First-principles data

GGA-PBEsol predicts that TaVGe (Imma) has a volume of the unit cell of 176.8 Å³, a number of atoms in the cell of 12 and a volume per atom of 14.73 Å³. r2SCAN+U predicts that Fe2VO3(PO4) (Cm) has a volume of the unit cell (Z = 2) of 255.4 Å³. GGA-PBE predicts that ordered Zr0.5Ti0.5Ge (#123) has a unit cell volume of 76.81 Å³, a number of atoms in the cell of 4 and a volume per atom of 19.20 Å³. GGA-PBEsol predicts that Mg6Pt8ZnCd (#65) has a unit-cell volume of 491.1 Å³, a number of formula units Z of 2 and a volume per atom of 15.35 Å³. GGA-PBEsol gives BaPbIn2N2 (Imma) a unit cell volume (24 atoms) of 516.4 Å³. GGA-PBEsol predicts that 9R-ZnS (R3m) has a unit cell volume (hexagonal axes, 18 atoms) of 346.4 Å³. r2SCAN+U gives LiYVO4 (P4/nmm) a unit cell volume of 161.0 Å³ and a number of formula units Z of 2. PBEsol+D3(BJ) gives ordered InAs0.2Sb0.8 (#82) a unit cell volume of 653.0 Å³, a number of atoms in the cell of 20 and a volume per atom of 32.65 Å³. GGA-PBEsol predicts that Hf6SiAs2 (#143) has a volume of the conventional unit cell of 333.9 Å³ and a number of formula units Z of 2. GGA-PBEsol predicts that Pr2MnN2Cl2 (#139) has a unit cell volume (Z = 2) of 227.9 Å³ and a volume per atom of 16.28 Å³. SevenNet-l3i5 (machine-learned potential) predicts that VFePd3Ni3 (#115) has a cell volume V (8 atoms) of 103.0 Å³. GGA-PBEsol gives CsHgSiTe3 (#2) a cell volume V (Z = 2) of 428.6 Å³. r²SCAN predicts that TiNbMo (#156) has a unit cell volume (Z = 1) of 50.05 Å³. GGA-PBEsol predicts that YRh3Al2 (#191) has a unit cell volume of 98.89 Å³ and a number of formula units Z of 1. GGA-PBEsol gives Pd4AuIn (C2/m) a cell volume of 187.8 Å³ and a number of atoms in the cell of 12. r²SCAN gives Zr2TiNi (#123) a conventional cell volume of 72.57 Å³ and a number of formula units Z of 1. r2SCAN+rVV10 gives YBiIrO5 (#129) a cell volume (Z = 2) of 231.2 Å³ and a volume per atom of 14.45 Å³. GGA-PBEsol gives PdLi4 (#71) a volume of the conventional unit cell of 157.0 Å³ and a number of atoms in the cell of 10. r²SCAN gives Zr3Sb (#82) a unit cell volume (Z = 8) of 742.4 Å³. r²SCAN predicts that Ba3Tl2P4 (C2/c) has a unit cell volume (36 atoms) of 1120 Å³. MACE-MPA-0 (machine-learned potential) predicts that Cu2GaTlS4 (#121) has a unit cell volume of 335.2 Å³, a number of atoms in the cell of 16 and a volume per atom of 20.95 Å³. r²SCAN predicts that BeZnCd4Se6 (#8) has a cell volume of 609.9 Å³, a number of atoms in the cell of 24 and a volume per atom of 25.41 Å³. GGA-PBE gives LiLa4B3N6 (#229) a cell volume V (28 atoms) of 404.6 Å³ and a volume per atom of 14.45 Å³. PET-OMat-S+D3(BJ) (machine-learned potential) predicts that Ga5SbP3As (#1) has a cell volume of 221.9 Å³, a number of atoms in the cell of 10 and a volume per atom of 22.19 Å³.